DFT results

Crystal & Symmetry & Theory & Result \\
\hline
Zr2SSeTe2 & P3m1 & HSE06+D3(BJ) & unit cell volume 151.7 Å³; number of formula units Z 1 \\
HgMn2O4 & Fddd & PBE+U & volume of the conventional unit cell 720.2 Å³; number of formula units Z 8 \\
C5H8NO8PSr2 & P-1 & r2SCAN+rVV10 & unit cell volume 530.5 Å³; number of atoms in the cell 50 \\
NiCr2Sn2 & Pnma & GGA-PBE & unit cell volume 341.8 Å³; number of formula units Z 4 \\
Ba3BP3O12 & Ibca & r²SCAN & unit-cell volume (Z = 8) 2268 Å³; volume per atom 14.92 Å³ \\
B2NP & R3m & GGA-PBE & volume of the conventional unit cell (hexagonal axes, Z = 3) 106.5 Å³ \\
Li6BeO4 & C2/c & r²SCAN & volume of the unit cell (44 atoms) 345.0 Å³ \\
Pb4CdSe3Te2 & C2/m & HSE & cell volume V 598.8 Å³; number of formula units Z 2 \\